compound; symmetry; functional; result
orthorhombic Li5YS4; Immm, orthorhombic; DFT (r2SCAN); "electron density of states mass 1.7 m_e; effective density of conduction states at 300 K 5.4e+19 per cm³; distance to the next conduction band 1.26 eV; hole mass 0.62 m_e; hole density of states mass 1.7 m_e; effective density of valence states at 300 K 5.6e+19 per cm³"
C30H22; P-1; r²SCAN+rVV10; "electron density of states mass 5.0 m_e; effective density of conduction states at 300 K 2.8e+20 per cm³; distance to the next conduction band 0.27 eV; hole mass 4.9 m_e; hole density of states mass 7.3 m_e; effective density of valence states at 300 K 4.9e+20 per cm³"
rhombohedral NiTcF6; R-3, rhombohedral; r²SCAN+U; "electron density of states mass 16 m_e; effective density of conduction states at 300 K 1.6e+21 per cm³; distance to the next conduction band of its spin 0.01 eV; distance to the conduction bottom of the other spin 0.66 eV; hole mass 11 m_e; hole density of states mass 10 m_e"
rhombohedral ZnInGaO4; R3m, rhombohedral; DFT (r2SCAN); "electron density of states mass 0.23 m_e; effective density of conduction states at 300 K 2.7e+18 per cm³; distance to the next conduction band 3.01 eV; hole mass 2.3 m_e; hole density of states mass 5.9 m_e; effective density of valence states at 300 K 3.6e+20 per cm³"
trigonal Ag3Mg2SbO6; P3112, trigonal; DFT (r2SCAN); "electron density of states mass 0.48 m_e; effective density of conduction states at 300 K 8.2e+18 per cm³; distance to the next conduction band 0.62 eV; hole mass 1.9 m_e; hole density of states mass 11 m_e; effective density of valence states at 300 K 9.6e+20 per cm³"
monoclinic Rb3Sm2HoTe6; C2/m, monoclinic; r²SCAN+rVV10; "electron density of states mass 1.3 m_e; effective density of conduction states at 300 K 3.8e+19 per cm³; distance to the next conduction band 0.22 eV; hole mass 0.53 m_e; hole density of states mass 1.0 m_e; effective density of valence states at 300 K 2.7e+19 per cm³"
triclinic C8H14NO7V; P-1, triclinic; r²SCAN+rVV10; "electron density of states mass 30 m_e; effective density of conduction states at 300 K 4.1e+21 per cm³; distance to the next conduction band 0.01 eV; hole mass 42 m_e; hole density of states mass 15 m_e; effective density of valence states at 300 K 1.5e+21 per cm³"
trigonal ZrVI6; P-31m, trigonal; r²SCAN+U+rVV10; "electron density of states mass 3.9 m_e; effective density of conduction states at 300 K 2e+20 per cm³; distance to the next conduction band of its spin 0.15 eV; hole mass 7.3 m_e; hole density of states mass 13 m_e; effective density of valence states at 300 K 1.2e+21 per cm³"
rhombohedral Cs2U(BO3)2; R-3m, rhombohedral; r²SCAN+U; "electron density of states mass 1.7 m_e; effective density of conduction states at 300 K 5.3e+19 per cm³; distance to the next conduction band of its spin 0.40 eV; distance to the conduction bottom of the other spin 0.86 eV; hole mass 9.1 m_e; hole density of states mass 6.0 m_e"
rhombohedral K3Pm3NpS8; R-3m, rhombohedral; r²SCAN+rVV10; "electron density of states mass 7.0 m_e; effective density of conduction states at 300 K 4.7e+20 per cm³; distance to the next conduction band of its spin 0.03 eV; hole mass 12 m_e; hole density of states mass 6.4 m_e; effective density of valence states at 300 K 4e+20 per cm³"
tetragonal K3BeF5; I4/mcm, tetragonal; DFT (r2SCAN); "electron density of states mass 0.56 m_e; effective density of conduction states at 300 K 1e+19 per cm³; distance to the next conduction band 2.66 eV; hole mass 6.5 m_e; hole density of states mass 26 m_e; effective density of valence states at 300 K 3.3e+21 per cm³"
monoclinic SrCoPaO5; C2/c, monoclinic; r²SCAN+U; "electron density of states mass 29 m_e; effective density of conduction states at 300 K 3.9e+21 per cm³; distance to the next conduction band of its spin 0.00 eV; hole mass 6.5 m_e; hole density of states mass 6.8 m_e; effective density of valence states at 300 K 4.5e+20 per cm³"
Rb4K2Fe2O5; C2/m; r²SCAN+U; "electron density of states mass 0.56 m_e; effective density of conduction states at 300 K 1e+19 per cm³; distance to the next conduction band of its spin 0.95 eV; hole mass 45 m_e; hole density of states mass 17 m_e; effective density of valence states at 300 K 1.7e+21 per cm³"
orthorhombic ZnMn2O4; Fddd, orthorhombic; r²SCAN+U; "electron density of states mass 2.1 m_e; effective density of conduction states at 300 K 7.4e+19 per cm³; distance to the next conduction band of its spin 0.08 eV; hole mass 2.2 m_e; hole density of states mass 5.1 m_e; effective density of valence states at 300 K 2.9e+20 per cm³"
monoclinic RbK3Pa2Se6; C2/m, monoclinic; r²SCAN+rVV10; "electron density of states mass 9.3 m_e; effective density of conduction states at 300 K 7.1e+20 per cm³; distance to the next conduction band of its spin 0.06 eV; hole density of states mass 20 m_e; effective density of valence states at 300 K 2.3e+21 per cm³; distance to the next valence band of its spin 0.06 eV"
rhombohedral Cd3CoCl8; R-3m, rhombohedral; r²SCAN+U+rVV10; "electron density of states mass 13 m_e; effective density of conduction states at 300 K 1.1e+21 per cm³; distance to the next conduction band of its spin 0.58 eV; hole mass 3.2 m_e; hole density of states mass 4.2 m_e; effective density of valence states at 300 K 2.2e+20 per cm³"